DFT results

[r2SCAN+rVV10] lithium protactinium bromide LiPaBr₅ (C2/c, no. 15): computed bandgap = 1.13 eV